When orthorhombic Pt3CuAl4 [Pmmm, orthorhombic] is calculated with PET-OMat-S (machine-learned potential), the volume of the conventional unit cell (8 atoms) is 115.2 Å³ and the volume per atom is 14.40 Å³. When monoclinic Ba2ULi2S5 [C2/m, monoclinic] is calculated with DFT (r2SCAN), the volume of the unit cell is 492.8 Å³ and the number of formula units Z is 2. When InAl4As4Sb [I-4m2] is calculated with DFT (PBEsol), the cell volume V is 500.6 Å³ and the number of atoms in the cell is 20. We ran DFT (PBE) on trigonal Ga2AlP2As [P3m1, trigonal] and found that its volume of the unit cell is 130.6 Å³ and its number of formula units Z is 1. When tetragonal BaAg2Ge2 [I4/mmm, tetragonal] is calculated with DFT (r2SCAN), the unit cell volume is 229.9 Å³ and the number of atoms in the cell is 10. When tetragonal Ge4SeTe3 [P4/mmm, tetragonal] is calculated with DFT (r2SCAN), the unit cell volume is 205.3 Å³ and the number of formula units Z is 1. We ran DFT (r2SCAN) on rhombohedral LiSb(BO3)2 [R-3, rhombohedral] and found that its cell volume (hexagonal axes) is 287.1 Å³, its number of atoms in the cell is 30 and its volume per atom is 9.570 Å³. We ran r2SCAN+rVV10 on C14 HfAl2 [P63/mmc] and found that its cell volume is 203.9 Å³ and its number of atoms in the cell is 12. When monoclinic NdCuS2 [P21/c, monoclinic] is calculated with DFT (PBE), the conventional cell volume is 322.2 Å³ and the number of formula units Z is 4. When orthorhombic CrTiN2 [Pmm2, orthorhombic] is calculated with DFT (PBE), the cell volume (Z = 1) is 35.32 Å³ and the volume per atom is 8.830 Å³. We ran DFT (LDA) on YCd2NbO6 [R3] and found that its volume of the unit cell (hexagonal axes, Z = 3) is 382.0 Å³. We ran DFT (r2SCAN) on trigonal CaSbAsO6 [P312, trigonal] and found that its unit cell volume is 112.3 Å³ and its number of formula units Z is 1. We ran DFT (r2SCAN) on hexagonal CaMg3Rh2 [P6/mmm, hexagonal] and found that its unit cell volume is 357.7 Å³ and its number of formula units Z is 3. When K2PtTe2 [Immm] is calculated with DFT (PBEsol), the volume of the unit cell is 316.3 Å³ and the number of atoms in the cell is 10. When C14H20CuF12N2O2 [P2/c] is calculated with r2SCAN+D3(BJ)-ATM, the volume of the conventional unit cell (Z = 2) is 986.4 Å³ and the volume per atom is 9.671 Å³. When trigonal BaLaSi2Ge2 [P-3m1, trigonal] is calculated with DFT (r2SCAN), the unit-cell volume (Z = 1) is 148.5 Å³ and the volume per atom is 24.74 Å³.